DFT results

At the DFT (PBEsol) level, AsNbPTa (Imm2) shows a volume of the unit cell of 130.5 Å³ and a number of formula units Z of 2.
According to r2SCAN meta-GGA, CaGa6Ni (P4/mmm) has a volume of the unit cell of 140.8 Å³ and a number of atoms in the cell of 8.
According to r2SCAN+U, Cs3NaPu2Br9 (P-3m1) has a volume of the unit cell (Z = 1) of 590.1 Å³.
According to PET-OMat-S (machine-learned potential), Hf3Sc3Rh4In6 (Amm2) has a volume of the unit cell of 640.1 Å³ and a number of formula units Z of 2.